When the (10-1) surface of Ba2SrCaSe4 (space group P2/m) (ending in BaCaSe2 over Se, from the bulk band edges) is calculated with HSE06 hybrid DFT, the surface electron affinity χ is 2.33 eV.
We ran r2SCAN meta-GGA on BaAg2SiS4 (space group I222) and found that its averaged LO-phonon energy ELO is 25 meV.
When vacancy-ordered double perovskite Cs2SnBr6 (space group Fm-3m) (on the r2SCAN+rVV10 structure) is calculated with G₀W₀@r²SCAN, the calculated energy gap is 3.58 eV.
We ran r²SCAN+U on NiNbO4 (space group I41md) and found that its G is 85.3 GPa, its Young's modulus (Y) is 221 GPa, its lateral contraction ratio ν is 0.30, its ρ is 5.56 g/cm^3, its bulk modulus B is 179 GPa and its universal anisotropic index is 1.6.
When La4SnSe3 (space group I4/mmm) is calculated with r²SCAN+rVV10, the stiffness matrix element C11 is 163 GPa, the stiffness matrix element C12 is 17.2 GPa, the stiffness matrix element C13 is 17.4 GPa, the stiffness matrix element C33 is 169 GPa, the stiffness matrix element C44 is 21.7 GPa and the stiffness matrix element C66 is 22.8 GPa.
When Al2Se2S (space group Imm2) (at 600 K) is calculated with r²SCAN+rVV10, the lattice thermal conductivity (κl) along [100] is 8.7 W/(m·K), the lattice thermal conductivity along the b axis is 4.7 W/(m·K) and the lattice thermal conductivity along [001] is 4.1 W/(m·K).
We ran r2SCAN meta-GGA on Ti2VMo6 (space group C2/m) and found that its fractional change in magnetic moment per fractional change in volume is 16.7 and its bulk modulus B is 217 GPa.
We ran HSE06 + SOC on electrons in LuY7O12 (space group I212121) and found that its (PF/τ)_max (300 K) is 2.9 ×10¹⁰ W/(m K² s), its (PF/τ)_max (600 K) is 7.8 ×10¹⁰ W/(m K² s) and its (PF/τ)_max (900 K) is 13 ×10¹⁰ W/(m K² s).
When cubic HoHg(110) deposited on rhombohedral GaGeTe(0001) is calculated with r²SCAN+rVV10, the shortest nearest-neighbor distance across the interface is 3.07 Å and the interfacial dipole is -0.25 eV.
We ran HSE06 + SOC on electrons as charge carriers in hexagonal Mg3BN3 and found that its thermopower at 600 K for a doping level of 1e+18 cm⁻³ is -455 uV/K, its thermopower at 600 K for a doping level of 1e+19 cm⁻³ is -262 uV/K and its thermopower at 600 K for a doping level of 1e+20 cm⁻³ is -95 uV/K.
When 1L-TeO2/1L-MoTe2 is calculated with r²SCAN+rVV10 with HSE06 band edges, the Ec(top layer) - Ec(bottom layer) is 0.730 eV.
We ran r2SCAN meta-GGA on Ba6Pt3Sb (space group P21/m) and found that its avg. Bader vol. (Ba) is 32.7 Å^3, its avg. Bader vol. (Pt) is 44.7 Å^3 and its avg. Bader vol. (Sb) is 55.6 Å^3.